Simulation summary

Cu2ZnIn2S5 (space group Cm); r2SCAN; S_vib(50 K) 44 J/(mol K); S_vib(100 K) 117 J/(mol K); S_vib(200 K) 239 J/(mol K); S_vib(298 K) 326 J/(mol K); S_vib(600 K) 492 J/(mol K); S_vib(1000 K) 618 J/(mol K)
Ag2HgSnTe2Se2 (space group C2); r²SCAN+rVV10; S_vib(50 K) 99.2 J/(mol K); S_vib(100 K) 192.8 J/(mol K); S_vib(200 K) 314.4 J/(mol K); S_vib(298 K) 391.2 J/(mol K); S_vib(600 K) 528.0 J/(mol K); S_vib(1000 K) 629.6 J/(mol K)
Nb2O3 (space group R-3); r2SCAN; S_vib(50 K) 3.0 J/(mol K); S_vib(100 K) 16.0 J/(mol K); S_vib(200 K) 52.5 J/(mol K); S_vib(298 K) 87.0 J/(mol K); S_vib(600 K) 162.5 J/(mol K); S_vib(1000 K) 223.0 J/(mol K)
LaRh2O6 (space group P-31m); r2SCAN; S_vib(50 K) 17.1 J/(mol K); S_vib(100 K) 52.2 J/(mol K); S_vib(200 K) 123.3 J/(mol K); S_vib(298 K) 186.3 J/(mol K); S_vib(600 K) 322.2 J/(mol K); S_vib(1000 K) 432.0 J/(mol K)